Calculations on Tc3MoHf2 (R-3m) with r2SCAN meta-GGA yield a total magnetic moment of 0.00 μB per formula unit.
With r2SCAN+rVV10, we obtain for Mn2NaRbP2 (P4/nmm) a magnetic moment of 0.00 μB per formula unit.
With r2SCAN meta-GGA, we obtain for GdRb3O3 (P213) (remark: the magnetic order is undecided) a magnetic moment of 7.0 μB/formula unit.
With r2SCAN meta-GGA, we obtain for Ti3Mn2N5 (P4/nmm) (remark: the magnetic order is undecided) a total spin moment of 2.30 μB/formula unit.
With r2SCAN meta-GGA, we obtain for Pb3Co2Si4O14 (C2) (remark: another spin order may be lower) a total spin moment of 8.00 μB per formula unit.
Calculations on Ni11MoY (Imm2) with GGA-PBE yield a magnetic moment per formula unit of 0.00 μB.
With PBEsol+SOC, we obtain for Ir4FeLa2Ge3 (P-4m2) (remark: not the ground state) a total spin moment per formula unit of 2.42 μB.
Calculations on Fe9Mn6CrTi6Zr2 (R-3m) with r2SCAN meta-GGA yield a magnetic moment of 24.05 μB per formula unit.
With r2SCAN meta-GGA, we obtain for Rb2SiBr4 (P21/m) a total magnetic moment per formula unit of 0.00 μB.
With r2SCAN+U, we obtain for TiCrN2 (R-3m) a magnetic moment of 2.02 μB/formula unit.
With r2SCAN meta-GGA, we obtain for PrVO4 (I41/amd) (remark: 4f moments left out) a total magnetic moment per formula unit of 0.00 μB.
With optB88-vdW, we obtain for MnLa2SiO6 (P4/mmm) (remark: another spin order may be lower) a total magnetic moment of 3.32 μB per formula unit.
With r2SCAN meta-GGA, we obtain for ZnIr6Mn (P4/mmm) a total magnetic moment of 0.00 μB per formula unit.
Calculations on Hf23UCO23N16 (Pm) with r2SCANh yield a total magnetic moment per formula unit of 0.00 μB.
With HSE12s, we obtain for Ni3Fe (R-3m) a net magnetisation per formula unit of 5.79 Bohr magnetons.
Calculations on Fe2RbS3 (Cmcm) with r2SCAN+rVV10 yield a total magnetic moment of 0.00 μB/formula unit.
With r2SCAN meta-GGA, we obtain for Y3BC3 (Cmcm) a net magnetic moment of 0.00 μB per formula unit.
With r2SCAN+rVV10, we obtain for WSrN3 (P21/c) a total spin moment per formula unit of 0.00 μB.
Calculations on VPtLiO4 (Imma) with PBE+U yield a magnetic moment of 0.00 μB/formula unit.
Calculations on InAlNiCo (I4/mmm) with r2SCAN meta-GGA (remark: another spin order may be lower) yield a total magnetic moment of 0.89 μB per formula unit.
Calculations on Ni2Sc2N3Cl3 (P-6m2) with GGA-PBE (remark: another spin order may be lower) yield a net magnetic moment of 2.42 μB per formula unit.
With GGA-PBEsol, we obtain for BiFeTi3Sc3Sb (P-62m) (remark: another spin order may be lower) a magnetic moment per formula unit of 2.15 μB.
Calculations on ZrK2SiO5 (Pnma) with r2SCAN meta-GGA yield a total spin moment of 0.00 μB per formula unit.
With r2SCAN meta-GGA, we obtain for WNbKO6 (Pnma) a net magnetisation per formula unit of 0.00 Bohr magnetons.
With r2SCAN+rVV10, we obtain for Sn2Cs2IBr5 (Pmc21) a total spin moment per formula unit of 0.00 μB.
With PBE+U, we obtain for MnNaNO4 (Pnma) a total magnetic moment per formula unit of 0.00 μB.
With SCAN, we obtain for InPd6V (P4/mmm) (remark: other calculations of this phase find no net moment) a total spin moment per formula unit of 1.16 μB.
Calculations on NbInB (Cmcm) with r2SCAN+rVV10 yield a net moment of 0.00 μB/formula unit.
Calculations on Ta28O33 (Amm2) with r2SCAN meta-GGA yield a net magnetic moment of 0.00 μB/formula unit.
Calculations on CoSn4 (P4/mmm) with r2SCAN meta-GGA yield a net moment of 0.00 μB/formula unit.
Calculations on Ba2RuO6 (Amm2) with r2SCAN meta-GGA (remark: the magnetic order is undecided) yield a net moment per formula unit of 2.00 μB.
With HSE06 hybrid DFT, we obtain for GaCoIr2 (P4/mmm) (remark: not the ground state) a total magnetic moment of 3.34 μB per formula unit.